Calculated properties

When Al2MgO4 (Fd-3m) is measured, the heat capacity is 114 J/(mol K) (spinel). At the r²SCAN level, normal spinel Al$_2$MgO$_4$ shows an isochoric heat capacity (50 K) of 3.5 J/(mol K), an isochoric heat capacity (100 K) of 22.4 J/(mol K), an isochoric heat capacity (200 K) of 77.7 J/(mol K), an isochoric heat capacity (298 K) of 114.8 J/(mol K), an isochoric heat capacity (600 K) of 155.4 J/(mol K) and an isochoric heat capacity (1000 K) of 167.3 J/(mol K).
At the r²SCAN level, ZnInF3 (Pm-3m) shows an isochoric heat capacity (50 K) of 43.0 J/(mol K), an isochoric heat capacity (100 K) of 78.5 J/(mol K), an isochoric heat capacity (200 K) of 107.0 J/(mol K), an isochoric heat capacity (298 K) of 115.5 J/(mol K), an isochoric heat capacity (600 K) of 122.5 J/(mol K) and an isochoric heat capacity (1000 K) of 124.0 J/(mol K).